[SevenNet-0 (machine-learned potential)] HfGe4SiN8 (R3m): unit cell volume (hexagonal axes, 42 atoms) = 443.2 Å³
[r2SCAN+rVV10] sodium silver telluride (NaAg3Te2) (P321): unit cell volume (6 atoms) = 159.5 Å³
[r2SCAN] double perovskite MgLa2GeO6: volume of the unit cell (hexagonal axes, 30 atoms) = 351.6 Å³, volume per atom = 11.72 Å³
[r2SCAN] potassium rubidium palladium oxide (K3RbPd2O4) (Cm): unit cell volume (20 atoms) = 331.7 Å³
[PBEsol] Ag-Ru compound Ag4Ru5 (I4/mmm): cell volume V (Z = 2) = 265.8 Å³
[LDA] Ga3B2P5 (Imm2): unit cell volume (Z = 2) = 319.5 Å³, volume per atom = 15.98 Å³
[PBEsol] Ga4AlAs5 (I-4m2): unit-cell volume = 454.0 Å³, number of formula units Z = 2
[r2SCAN] Hf-Pd-Al compound HfPd5Al4 (P4/mmm): conventional cell volume = 149.1 Å³, number of atoms in the cell = 10
[LDA] Ti5Pd (Cmmm): cell volume V (Z = 2) = 186.1 Å³
[r2SCAN+rVV10] tetragonal SnO: unit cell volume (Z = 2) = 68.53 Å³
[SevenNet-l3i5+D3(BJ) (machine-learned potential)] LuScTaNbO8 (P2): cell volume (Z = 1) = 145.4 Å³, volume per atom = 12.12 Å³
[r2SCAN+U] barium iron oxide (BaFe2O4) (Pmna): unit cell volume = 216.7 Å³, number of atoms in the cell = 14
[r2SCAN+rVV10] strontium tungsten oxide (SrWO4) (P21/c): unit cell volume = 349.9 Å³, number of atoms in the cell = 24
[r2SCAN] Ti-Ir-Al compound Ti2Ir3Al (C2/m): unit cell volume = 173.9 Å³, number of formula units Z = 2, volume per atom = 14.49 Å³
[GFN1-xTB (tight binding)] Ga2Al2P3Sb (C2): unit cell volume = 365.1 Å³, number of formula units Z = 2, volume per atom = 22.82 Å³
[r2SCAN] Y2PdAg (Fm-3m): volume of the conventional unit cell (16 atoms) = 361.0 Å³
[rev-vdW-DF2] ScSe3 (Cmcm): unit cell volume (16 atoms) = 338.4 Å³
[PBEsol] indium sulfide (In2S) (P31m): volume of the conventional unit cell (Z = 3) = 219.1 Å³
[r2SCAN] Ca2Al2O5 (Pmc21): unit cell volume = 204.1 Å³, number of atoms in the cell = 18
[RPBE] Mn-Fe compound MnFe3 (P4/mmm): unit cell volume = 46.10 Å³, number of atoms in the cell = 4
[rMS-RPBEl] Zn2Cd2STe3 (C2): conventional cell volume = 474.0 Å³, number of formula units Z = 2
[EAM (force field)] body-centered cubic Au: volume of the conventional unit cell (2 atoms) = 34.51 Å³, volume per atom = 17.26 Å³
[r2SCAN+rVV10] barium magnesium gallium nitride (BaMg2Ga2N4) (Cm): cell volume = 238.7 Å³, number of formula units Z = 2, volume per atom = 13.26 Å³
[PET-OMat-S+D3(BJ) (machine-learned potential)] Li-Bi compound Li3Bi (P63/mmc): volume of the conventional unit cell (Z = 2) = 156.0 Å³